Calculated properties

compound	system	functional	remark	result
β-WP₂(010) on a rhombohedral AgScO₂(01-12) substrate	-	r2SCAN+rVV10 with HSE06 band edges	this method failed a lab check: a barrier's change between two metals on one substrate	n-type SBH 1.11 eV; p-type SBH 2.41 eV
C₄₉-TiSi₂/Ge(001) interface	-	r2SCAN with HSE06 band edges	-	n-type SBH 0.42 eV; p-type SBH 0.23 eV
YNi3 on AlN(0001)	-	r2SCAN with HSE06 band edges	this method failed its lab check	n-type SBH 2.93 eV; p-type SBH 2.68 eV
Ag(001) in contact with LiAlO₂(100) (γ-LiAlO2 structure)	-	r2SCAN+rVV10 with HSE06 band edges	-	n-type SBH 2.41 eV
cubic NiAl(110) on a trigonal SiO₂(01-11) substrate	-	r2SCAN+rVV10 with HSE06 band edges	this method failed a lab check: a barrier's change between two metals on one substrate	n-type SBH 3.34 eV; p-type SBH 4.52 eV
Pd(100)/single-layer MoSi₂N₄ junction	-	r2SCAN+rVV10 with HSE06 band edges	this method failed a lab check: a barrier's change between two contacts, against spectra	n-type SBH 0.504 eV; p-type SBH 1.873 eV
ScAs/InAs(001) interface	-	r2SCAN with HSE06 band edges	this method failed a lab check: a barrier's change between two contacts on one III–V crystal; this method failed a lab check: a barrier's change between two nitrides or other such compounds on Si or Ge	n-type SBH -0.634 eV; p-type SBH 0.883 eV
a-GeO₁.₇₁N₀.₁₉/GaN heterojunction	-	r2SCAN with hybrid band edges	a learned potential made the glass; this method failed a lab check: barrier for electrons	conduction band offset E_c(GeO1.71N0.19) − E_c(GaN) 0.736 eV
Bi(0001) on LaScO3(100) (orthorhombic perovskite structure)	-	r2SCAN+rVV10 with HSE06 band edges	-	n-type SBH 2.95 eV
ZrSi₂/AlGaAs₂(110) interface	-	r2SCAN with HSE06 band edges	this method failed a lab check: a barrier's change between two contacts on one III–V crystal; this method failed a lab check: a barrier's change between two nitrides or other such compounds on Si or Ge	n-type SBH 0.81 eV; p-type SBH 0.93 eV
a-Zr₀.₉La₀.₁O₁.₉₅/GaN heterojunction	-	r2SCAN with hybrid band edges	a learned potential made the glass; this method failed a lab check: barrier for electrons	conduction band offset E_c(Zr₀.₉La₀.₁O₁.₉₅) − E_c(GaN) 1.278 eV
Zr₂Ag/InP(001) interface	-	r2SCAN with HSE06 band edges	this method failed its lab check	n-type SBH 0.25 eV; p-type SBH 1.08 eV
LaB₆/ZnO(10-10) interface	-	r2SCAN with HSE06 band edges	this method failed its lab check	n-type SBH -0.11 eV; p-type SBH 2.61 eV
Fm-3m InTe(100) on P21 HfZrO4(001) [ferroelectric hafnia (100)]	-	r2SCAN+rVV10 with HSE06 band edges	this method failed a lab check: a barrier's change between two metals on one substrate	n-type SBH 1.82 eV; p-type SBH 3.90 eV
P63/mmc Ti2AlC(0001) on F-43m CuI(110)	-	r2SCAN+rVV10 with HSE06 band edges	this method failed a lab check: a barrier's change between two metals on one substrate	n-type SBH 0.959 eV; p-type SBH 1.60 eV
HfN/AlGaN₂(0001) interface	-	r2SCAN with HSE06 band edges	this method failed its lab check	n-type SBH 1.50 eV; p-type SBH 2.69 eV
hexagonal WC(10-11) on a cubic AgSbF₆(110) substrate	-	r2SCAN+rVV10 with HSE06 band edges	this method failed a lab check: a barrier's change between two metals on one substrate	n-type SBH 0.587 eV; p-type SBH 2.75 eV
P-6m2 WC(11-20) on P63/mmc MoSe2(0001)	-	r2SCAN+rVV10 with HSE06 band edges	this method failed a lab check: a barrier's change between two metals on one substrate	n-type SBH 0.43 eV; p-type SBH 0.98 eV
marcasite-type CuSe₂(101) on an orthorhombic PtGeSe(010) substrate	-	r2SCAN+rVV10 with HSE06 band edges	this method failed a lab check: a barrier's change between two metals on one substrate	n-type SBH 0.51 eV; p-type SBH 0.39 eV
C₄₉-TiSi₂/α-Ga₂O₃(0001) interface	-	r2SCAN with HSE06 band edges	this method failed its lab check	n-type SBH 0.43 eV; p-type SBH 4.20 eV
HfIr₃/SiGe(110) interface	-	r2SCAN with HSE06 band edges	this method failed its lab check	n-type SBH 0.73 eV; p-type SBH 0.30 eV
Ta₅B₆/InAlAs₂(110) interface	-	r2SCAN with HSE06 band edges	this method failed its lab check	n-type SBH 0.40 eV; p-type SBH 0.96 eV
VTe₂/single-layer WSSe (S side down) junction	-	r2SCAN+rVV10 with HSE06 band edges	this method failed a lab check: a barrier's change between two contacts, against spectra	n-type SBH 0.85 eV; p-type SBH 1.08 eV
tetragonal MoSi₂(001) on a cubic GeTe(100) substrate	-	r2SCAN+rVV10 with HSE06 band edges	this method failed a lab check: a barrier's change between two metals on one substrate	n-type SBH 0.38 eV; p-type SBH -0.10 eV
hexagonal YCu₅(0001) on a fluorite CaF₂(111) substrate	-	r2SCAN+rVV10 with HSE06 band edges	this method failed a lab check: a barrier's change between two metals on one substrate	n-type SBH 3.45 eV; p-type SBH 6.04 eV
hexagonal Zr(10-10) on a monoclinic HfO₂(10-1) substrate	-	r2SCAN+rVV10 with HSE06 band edges	this method failed a lab check: a barrier's change between two metals on one substrate	n-type SBH 0.999 eV; p-type SBH 4.67 eV
I4/mmm MoSi2(101) on Pnma LaAsTe(001)	-	r2SCAN+rVV10 with HSE06 band edges	this method failed a lab check: a barrier's change between two metals on one substrate	n-type SBH 0.03 eV
fluorite-type PrH₂(111) on a cubic GaP(111)B substrate	-	r2SCAN+rVV10 with HSE06 band edges	this method failed a lab check: a barrier's change between two metals on one substrate; 4f levels left out	n-type SBH 1.24 eV; p-type SBH 0.973 eV
cubic ZrB₁₂(110) on a rhombohedral Ga₇Te₁₀(01-12) substrate	-	r2SCAN+rVV10 with HSE06 band edges	this method failed a lab check: a barrier's change between two metals on one substrate	n-type SBH 0.74 eV; p-type SBH 0.74 eV
Rh(100)/single-layer TiS₃ junction	-	r2SCAN+rVV10 with HSE06 band edges	the sheet didn't stay whole; this method failed a lab check: a barrier's change between two contacts, against spectra	n-type SBH 0.223 eV; p-type SBH 0.893 eV
interfacial Co_Pt in PtSi(110)/Si(111)	1.3×10¹⁴ atoms/cm²	DFT-HSE06	an idealized interface; the same calculation in r2SCAN failed its lab check	electron injection barrier at the contact 0.63 eV; p-type Schottky barrier height 0.52 eV
a-Zr₀.₆Al₀.₄O₁.₈/GaN heterojunction	-	r2SCAN with hybrid band edges	a learned potential made the glass; this method failed a lab check: barrier for electrons	conduction band offset E_c(Zr₀.₆Al₀.₄O₁.₈) − E_c(GaN) 1.67 eV